DFT results

When CaSn2F6 (P-1) is calculated with r²SCAN+rVV10, the layer ionisation energy is 6.18 eV, the layer electron affinity is 1.84 eV, the layer thickness between outermost nuclei is 7.05 Å, the layer spacing in the crystal is 9.27 Å and the shortest contact between layers is 2.60 Å.

We ran r²SCAN+rVV10 on AgPuCl4 (C2/m) and found that its layer ionisation energy is 6.13 eV, its layer electron affinity is 5.02 eV, its layer thickness between outermost nuclei is 3.13 Å, its layer spacing in the crystal is 5.80 Å and its shortest contact between layers is 3.56 Å.

When BeSnF4 (P21/m) is calculated with r²SCAN+rVV10, the layer ionisation energy is 6.94 eV, the layer electron affinity is 1.73 eV, the layer thickness between outermost nuclei is 3.60 Å, the layer spacing in the crystal is 5.04 Å and the shortest contact between layers is 2.82 Å.

We ran r²SCAN+rVV10 on HfS3 (hafnium trisulfide) (Cmcm) and found that its layer ionisation energy is 6.25 eV, its layer electron affinity is 4.78 eV, its layer thickness between outermost nuclei is 5.87 Å, its layer spacing in the crystal is 9.10 Å and its shortest contact between layers is 3.70 Å.